Simulation summary

Formula  Space group  Theory  Result
In2 Ti3 Zn2  No. 65  r²SCAN  conventional cell volume (14 atoms) 242.8 Å³; volume per atom 17.34 Å³
Ag2 Au4 Sn3  No. 12  PBEsol  unit cell volume 353.9 Å³; number of formula units Z 2; volume per atom 19.66 Å³
O6 Ru1 Ti2  No. 31  r2SCAN+U  cell volume V 189.2 Å³; number of atoms in the cell 18; volume per atom 10.51 Å³
H2 Na1 Pd2  No. 164  r²SCAN  conventional cell volume (5 atoms) 55.50 Å³
Fe3 K1 O7 Ti1  No. 149  r2SCAN+U  unit-cell volume (12 atoms) 160.2 Å³; volume per atom 13.35 Å³
Cu1 La1 Zn1  No. 189  r²SCAN  cell volume V 188.3 Å³; number of formula units Z 3; volume per atom 20.92 Å³
Ag1 N2 P1  No. 122  r²SCAN  volume of the conventional unit cell (16 atoms) 176.5 Å³
MnPO4  Cmcm  r2SCAN+U  volume of the conventional unit cell (24 atoms) 259.9 Å³
S10 Sn4 Zr1  No. 12  r2SCAN+D3(BJ)-ATM  unit cell volume 698.8 Å³; number of formula units Z 2
Bi2 Ca11 O11  No. 139  rev-vdW-DF2  unit-cell volume 745.4 Å³; number of formula units Z 2
Rb2PdHg2Cl8  C2/m  WC  conventional cell volume (26 atoms) 697.7 Å³; volume per atom 26.83 Å³
Ag1 Hf1 Mg1 Tl1  No. 216  PBE  cell volume (16 atoms) 336.0 Å³
F3 Hf2 N3 Pb2  No. 47  r²SCAN  cell volume V (Z = 1) 147.8 Å³
Al3InN4  I4/mmm  SevenNet-l3i5 (machine-learned potential)  volume of the conventional unit cell 156.2 Å³; number of formula units Z 2
orthorhombic SrSnO3  Pnma  r2SCAN+rVV10  conventional cell volume (20 atoms) 262.8 Å³; volume per atom 13.14 Å³
Ge1 Nb2 Si1 Ta2  No. 99  LDA  unit cell volume 97.78 Å³; number of formula units Z 1